{"compound": "LaZnGe", "space_group": "#129", "method": "HISS", "density of states within about 0.2 eV of the Fermi level [states/eV per atom]": 0.765}
{"compound": "Ti2CuPdAl2", "space_group": "C2/m", "method": "HISS", "density of states within about 0.2 eV of the Fermi level [states/eV per atom]": 0.366, "spin polarisation near the Fermi level [%]": -1.07, "largest spin moment on one atom [μB]": 1.377}
{"compound": "SrPtZn", "space_group": "P4/nmm", "system": "(100) surface, 6.5 Å film", "method": "r2SCAN+SOC", "density of states within about 0.2 eV of the Fermi level [states/eV per atom]": 0.286}
{"compound": "ordered Cs₀.₅Na₀.₅SnSb", "space_group": "#164", "method": "WC", "density of states within about 0.2 eV of the Fermi level [states/eV per atom]": 0.463}
{"compound": "TiNbRu₃Ga", "space_group": "#38", "system": "under uniaxial strain of -1.5% in the [001] direction", "method": "DFT-HSE06", "density of states within about 0.2 eV of the Fermi level [states/eV per atom]": 0.105, "energy relative to the unstrained cell [meV/atom]": 3.368, "uniaxial stress, positive in tension [GPa]": -4.972}
{"compound": "Zr₂VAl₃", "space_group": "#166", "system": "uniaxial [0001] strain of +2.4%, laterally clamped", "method": "DFT-r2SCAN", "density of states within about 0.2 eV of the Fermi level [states/eV per atom]": 0.731, "spin polarisation near the Fermi level [%]": 2.41, "largest spin moment on one atom [μB]": 1.508, "energy relative to the unstrained cell [meV/atom]": 7.061, "uniaxial stress, positive in tension [GPa]": 5.158}
{"compound": "3R-tantalum disulfide", "system": "under uniaxial strain of +0.5% in the [11̄00] direction", "method": "r2SCAN+D3(BJ)", "density of states within about 0.2 eV of the Fermi level [states/eV per atom]": 0.751, "mean Fermi velocity [10⁵ m/s]": 2.680, "energy relative to the unstrained cell [meV/atom]": 0.271, "uniaxial stress, positive in tension [GPa]": 0.923}
{"compound": "CuZn3Te4", "space_group": "P-43m", "system": "-1% biaxial strain in the (110) plane", "method": "TM", "density of states within about 0.2 eV of the Fermi level [states/eV per atom]": 0.498}
{"compound": "YCuGa", "space_group": "C2/m", "method": "AM05", "density of states within about 0.2 eV of the Fermi level [states/eV per atom]": 0.521}
{"compound": "Y₃Pd₂", "space_group": "#127", "system": "(1 0 0) slab, 11.5 Å thin film", "method": "DFT-HSE06", "density of states within about 0.2 eV of the Fermi level [states/eV per atom]": 0.782}
{"compound": "NbNi", "space_group": "P21/m", "method": "DFT (LDA)", "density of states within about 0.2 eV of the Fermi level [states/eV per atom]": 1.048, "mean Fermi velocity [10⁵ m/s]": 3.207}
{"compound": "WMoSn", "space_group": "#139", "system": "under biaxial strain of +1% in the (001) plane", "method": "vdW-DF3-opt2", "density of states within about 0.2 eV of the Fermi level [states/eV per atom]": 0.365}
{"compound": "Pu4As3P", "space_group": "Pm-3m", "method": "MGGAC", "density of states within about 0.2 eV of the Fermi level [states/eV per atom]": 1.218, "spin polarisation near the Fermi level [%]": 87.32, "largest spin moment on one atom [μB]": 4.978}
{"compound": "In3B2SbAs4", "space_group": "Imm2", "system": "-2.4% uniaxial strain along [100]", "method": "DFT-PBEsol", "density of states within about 0.2 eV of the Fermi level [states/eV per atom]": 0.160, "uniaxial stress, positive in tension [GPa]": -1.932}
{"compound": "HfTa₇", "space_group": "#123", "method": "GAM", "density of states within about 0.2 eV of the Fermi level [states/eV per atom]": 1.422}
{"compound": "Ti₃LiAl₂", "space_group": "#65", "system": "same cell size and shape as Ti₃ZnAl₂", "method": "DFT-HSE06", "density of states within about 0.2 eV of the Fermi level [states/eV per atom]": 0.689}
{"compound": "CoPtPd₂", "space_group": "#47", "method": "WC", "density of states within about 0.2 eV of the Fermi level [states/eV per atom]": 1.147, "mean Fermi velocity [10⁵ m/s]": 3.053, "spin polarisation near the Fermi level [%]": -51.46, "largest spin moment on one atom [μB]": 2.054}
{"compound": "YRhPtPd", "space_group": "#47", "method": "HSEsol+SOC", "density of states within about 0.2 eV of the Fermi level [states/eV per atom]": 0.796, "mean Fermi velocity [10⁵ m/s]": 4.153}
{"compound": "SrY₄Se₅", "space_group": "#166", "system": "+0.75% shear deformation between [0001] and [11̄00]", "method": "DFT-PBEsol", "density of states within about 0.2 eV of the Fermi level [states/eV per atom]": 0.387, "energy relative to the unstrained cell [meV/atom]": 0.272, "shear stress [GPa]": 0.479}
{"compound": "MAX-phase Ta₂GaC", "system": "under uniaxial strain of +1.2% in the [11̄00] direction", "method": "DFT-r2SCAN", "density of states within about 0.2 eV of the Fermi level [states/eV per atom]": 0.369, "energy relative to the unstrained cell [meV/atom]": 1.653, "uniaxial stress, positive in tension [GPa]": 3.054}
{"compound": "Ti₂WAl₂", "space_group": "#12", "system": "under biaxial strain of -1.2% in the (001) plane", "method": "DFT-HSE06", "density of states within about 0.2 eV of the Fermi level [states/eV per atom]": 0.438, "energy relative to the unstrained cell [meV/atom]": 4.856, "mean in-plane stress, positive in tension [GPa]": -3.655}
{"compound": "Y₂AgSn", "space_group": "#225", "method": "DFT-PBEsol", "density of states within about 0.2 eV of the Fermi level [states/eV per atom]": 0.971, "mean Fermi velocity [10⁵ m/s]": 2.314, "shear modulus (Hill average) [GPa]": 26.84, "Young's modulus (Hill average) [GPa]": 71.85, "elastic constant C11 [GPa]": 92.33, "elastic constant C12 [GPa]": 64.94}
{"compound": "gamma-titanium aluminide", "system": "under uniaxial strain of +1% in the [001] direction", "method": "SCAN+rVV10", "density of states within about 0.2 eV of the Fermi level [states/eV per atom]": 0.759, "mean Fermi velocity [10⁵ m/s]": 4.177, "energy relative to the unstrained cell [meV/atom]": 0.822, "uniaxial stress, positive in tension [GPa]": 1.522}
{"compound": "YNi4GaAl2", "space_group": "R-3m", "system": "(11-20) surface, 4.0 Å film", "method": "DFT-r2SCAN", "density of states within about 0.2 eV of the Fermi level [states/eV per atom]": 0.708}
{"compound": "Zn2MgAl2", "space_group": "I4/mmm", "method": "HISS", "density of states within about 0.2 eV of the Fermi level [states/eV per atom]": 0.221}
{"compound": "TiWB2", "space_group": "Amm2", "method": "DFT (LDA)", "density of states within about 0.2 eV of the Fermi level [states/eV per atom]": 0.221, "mean Fermi velocity [10⁵ m/s]": 4.523}
{"compound": "YAgCuGa", "space_group": "#216", "method": "DFT-HSE06", "density of states within about 0.2 eV of the Fermi level [states/eV per atom]": 0.229, "mean Fermi velocity [10⁵ m/s]": 9.384}
{"compound": "PtAlF6", "space_group": "C2/m", "system": "on the lattice of PtInF6", "method": "rVV10", "remark": "doubtful: the average over energy may be far from the value at the Fermi level itself, and can even change the other way", "density of states within about 0.2 eV of the Fermi level [states/eV per atom]": 0.690}
{"compound": "PdZn₅", "space_group": "#38", "system": "(1 1 0) slab, 5.8 Å thin film", "method": "DFT-PBEsol", "remark": "doubtful", "density of states within about 0.2 eV of the Fermi level [states/eV per atom]": 0.431}
{"compound": "α-ThSi2-type lanthanum digermanide", "space_group": "#141", "method": "MN15-L", "density of states within about 0.2 eV of the Fermi level [states/eV per atom]": 0.370}
{"compound": "SrAg₂Al₂", "space_group": "#139", "system": "(1 0 0) slab, 4.3 Å thin film", "method": "r2SCAN+SOC", "remark": "doubtful", "density of states within about 0.2 eV of the Fermi level [states/eV per atom]": 0.682}
{"compound": "Mg4LaGe3", "space_group": "P4/mmm", "method": "MS1", "density of states within about 0.2 eV of the Fermi level [states/eV per atom]": 0.315}